MACE-MPA-0 (machine-learned potential) run on monoclinic Zr₃HfSi₄ (space group Pm) finished: cell volume = 279.2 Å³, number of formula units Z = 2
EAM (force field) run on monoclinic Ni₃PtCo₂Fe₆ (space group Pm) finished: unit-cell volume = 137.4 Å³, number of formula units Z = 1, volume per atom = 11.45 Å³
SevenNet-0 (machine-learned potential) run on AuCu3-type In₃Sc finished: unit cell volume = 93.63 Å³, number of formula units Z = 1
BLYP run on Sr2Zn2InGa5 (space group C2) finished: unit cell volume = 480.4 Å³, number of formula units Z = 2, volume per atom = 24.02 Å³